DFT results

* Zr6Co16Al7 in Fm-3m: r²SCAN formation energy -0.37 eV/atom
* monoclinic Ba3Ag8 in C2/m: r²SCAN formation energy -0.22 eV/atom
* tetragonal AlZn in I41/amd: SCAN (remark: doubtful: it includes the strain energy of another functional's geometry) formation energy 0.01 eV/atom
* hexagonal Sc3Zr2Sb3 in P63/mcm: r²SCAN formation energy -0.92 eV/atom
* trigonal Hf2N2S in P-3m1: r²SCAN formation energy -1.98 eV/atom
* ScZr2Ru in Immm: r²SCAN formation energy -0.36 eV/atom
* orthorhombic Ba2ZnF6 in Cmce: r²SCAN formation energy -3.67 eV/atom
* tetragonal Hf2TiO6 in P42/mnm: r²SCAN formation energy -3.59 eV/atom